Q: What does PBEsol give for CaNi2P2 in #139?
A: The unit cell volume (10 atoms) is 138.4 Å³.

Task: estimate the HSE06 result for praseodymium stannate (Pr2Sn2O7) in #227.
Answer: unit cell volume 1207 Å³, number of formula units Z 8 and volume per atom 13.72 Å³

Q: What does PBE give for Fe2Hf5O13 in #8?
A: The volume of the unit cell is 551.2 Å³ and the number of formula units Z is 2.

Task: estimate the r2SCAN result for MgHg5Se4Te2 in P3m1.
Answer: cell volume V 372.5 Å³ and number of formula units Z 1

Task: estimate the vdW-DF2 result for mercury(II) hexafluorosilicate (HgSiF6) in #148.
Answer: conventional cell volume (hexagonal axes) 319.0 Å³ and number of atoms in the cell 24

Q: What does PET-OMAD-S (machine-learned potential) give for CaZn2AlGa in #22?
A: The unit cell volume is 368.5 Å³ and the number of formula units Z is 4.

Q: What does BEEF-vdW give for MoCu2 in #191?
A: The volume of the conventional unit cell is 40.10 Å³ and the number of atoms in the cell is 3.

Q: What does PBE give for Ga2Al3P4As in R3m?
A: The unit cell volume (hexagonal axes) is 641.7 Å³ and the number of atoms in the cell is 30.

Task: estimate the r2SCAN result for GeSiC in #109.
Answer: conventional cell volume 169.1 Å³ and number of atoms in the cell 12

Task: estimate the r2SCAN result for Lu3Pt3InSn2 in Amm2.
Answer: conventional cell volume (Z = 2) 374.9 Å³

Task: estimate the PET-MAD-S 1.6 (machine-learned potential) result for LaAg2Sn2 in I4/mmm.
Answer: unit cell volume (Z = 2) 245.4 Å³

Q: What does r2SCAN+D4 give for wurtzite lithium bromide?
A: The unit cell volume is 98.80 Å³, the number of atoms in the cell is 4 and the volume per atom is 24.70 Å³.

Task: estimate the rev-vdW-DF2 result for pyrite-type silicon diphosphide in #205.
Answer: cell volume V 189.0 Å³ and number of formula units Z 4

Q: What does r2SCAN give for BaPb8V6O24 in #164?
A: The unit cell volume (39 atoms) is 571.0 Å³.

Q: What does r2SCAN give for CuZnS2 in #122?
A: The volume of the unit cell (Z = 4) is 294.2 Å³ and the volume per atom is 18.39 Å³.

Q: What does LDA give for Zr6RuGa2 in #189?
A: The unit cell volume (Z = 1) is 172.4 Å³.

Task: estimate the r2SCAN result for K3Ag3As2 in #166.
Answer: cell volume (hexagonal axes) 663.4 Å³ and number of atoms in the cell 24

Q: What does r2SCAN give for HfVFe in #38?
A: The unit-cell volume (Z = 8) is 366.2 Å³.

Task: estimate the PBEsol result for VFe4As4 in #12.
Answer: cell volume (18 atoms) 249.8 Å³ and volume per atom 13.88 Å³

Q: What does PBEsol give for NaAgBaFeV2O8 in #156?
A: The unit cell volume is 176.6 Å³ and the number of atoms in the cell is 14.

Q: What does PBEsol give for SrCdO2 in #123?
A: The volume of the unit cell is 62.34 Å³ and the number of atoms in the cell is 4.

Task: estimate the PBE result for ZrCuSiAs in #129.
Answer: unit cell volume 132.3 Å³ and number of formula units Z 2

Task: estimate the r2SCAN result for ZrW3N4 in #221.
Answer: volume of the conventional unit cell (Z = 1) 84.48 Å³

Task: estimate the r2SCAN result for BeHgMgS3 in #44.
Answer: volume of the conventional unit cell (Z = 2) 247.4 Å³